Calculated properties

When Nb3WTi2C6 (P-3m1, No. 164) is calculated with PET-OMAD-S (machine-learned potential) (remark: without LO-TO splitting), the ω_max(Γ) is 689 1/cm.

When LuTeCl (P4/nmm, No. 129) is calculated with r²SCAN (remark: without LO-TO splitting), the ω_max(Γ) is 285 1/cm.

We ran PET-OMat-S (machine-learned potential) on γ'-MoC (P63/mmc) (at 4 GPa) (remark: without LO-TO splitting) and found that its ω_max(Γ) is 721 1/cm.

We ran SevenNet-0 (machine-learned potential) on open-framework Si (Si24) (remark: without LO-TO splitting) and found that its ω_max(Γ) is 430 1/cm. Measurements on Si (diamond, Fd-3m) find a highest zone-centre phonon of 520.2 cm⁻¹ (single crystal, 298 K, Raman scattering).

We ran r²SCAN on UIr3B2 (P6/mmm, No. 191) (uniaxial strain ε = +1.5% along [0001]) (remark: doubtful; without LO-TO splitting) and found that its ω_max(Γ) is 606 1/cm.

We ran r2SCAN+U on Sr3Co2O6 (C2/c, No. 15) (remark: has imaginary modes; without LO-TO splitting) and found that its ω_max(Γ) is 621 1/cm.

When C6H22Br4N2Sn (P-1) (at 3 GPa) is calculated with rVV10 (remark: without LO-TO splitting), the ω_max(Γ) is 3130 1/cm.

When Li2LuO6Cl (R-3, No. 148) (P = 8 GPa) is calculated with GGA-PBEsol (remark: doubtful: two programs disagree under PBEsol; without LO-TO splitting), the ω_max(Γ) is 747 1/cm.

When BaPtSe (P63/mmc, No. 194) is calculated with GGA-PBEsol (remark: without LO-TO splitting), the ω_max(Γ) is 127 1/cm.

When LiLuTe2 (R-3m, No. 166) is calculated with PET-MAD-S 1.6 (machine-learned potential) (remark: without LO-TO splitting), the ω_max(Γ) is 196 1/cm.

We ran r2SCAN+U on NaVH3BP2O10 (C2/c, No. 15) (remark: has imaginary modes; without LO-TO splitting) and found that its ω_max(Γ) is 3575 1/cm.

When Ta2Se3 (P21/m, No. 11) (-1% biaxial strain parallel to (010)) is calculated with GGA-PBEsol (remark: without LO-TO splitting), the ω_max(Γ) is 286 1/cm.